In experiments on Mg3V2O8 (Cmce), the optical gap is 3.85 eV (fundamental absorption boundary, optical absorption). revM11 gives Mg3V2O8 [R-3m] a calculated band gap of 10.90 eV.
GW (G0W0 from r²SCAN) gives Li2Mo3S4 [P1] (start: r²SCAN) a calculated band gap of 2.00 eV.